Task: estimate the r2SCAN result for MgFeRh14 (space group P4/mmm) (remark: metallic, and in good metals electrons carry most of the heat).
Answer: bulk over shear modulus 1.85, longitudinal sound speed 6.10 km/s, transverse sound speed 3.42 km/s, mean sound speed 3.80 km/s, Debye temperature 472 K and minimum lattice thermal conductivity 1.3 W/(m K)

Task: estimate the r2SCAN result for Cu2GaTeS2 (space group Cc) (remark: metallic, and in good metals electrons carry most of the heat).
Answer: bulk over shear modulus 2.70, longitudinal sound speed 4.58 km/s, transverse sound speed 2.28 km/s, mean sound speed 2.56 km/s, Debye temperature 278 K and minimum lattice thermal conductivity 0.68 W/(m K)